Computed values

## hexagonal La2PdAl3 in #194
DFT (r2SCAN) results
L*: 82
a* (CIELAB colour): -1
color parameter b*: 2
C*: 2

## tetragonal BaIr2Ge2 in #139
DFT (r2SCAN) results
L*: 71
a* (CIELAB colour): 7
color parameter b*: 1
C*: 7

## orthorhombic Sr3Al2Ge2 in #71
DFT (r2SCAN) results
L*: 72
a* (CIELAB colour): 0.00
color parameter b*: -2
C*: 2

## orthorhombic LaCu3Al5 in #63
DFT (r2SCAN) results
L*: 82
a* (CIELAB colour): 0.00
color parameter b*: 0.00
C*: 0.00

## orthorhombic Zr3RhO in #63
DFT (r2SCAN) results
L*: 78
a* (CIELAB colour): -3
color parameter b*: 5
C*: 5

## tetragonal Sr2Pd3ZnGa4 in #115
DFT (r2SCAN) results
L*: 86
a* (CIELAB colour): -5
color parameter b*: 6
C*: 8

## Y4GeTeS2 in P2/m
DFT (r2SCAN) results
L*: 63
a* (CIELAB colour): 2
color parameter b*: 3
C*: 3

## orthorhombic TaPdAu in #44
DFT (r2SCAN) results
L*: 77
a* (CIELAB colour): 1
color parameter b*: 3
C*: 3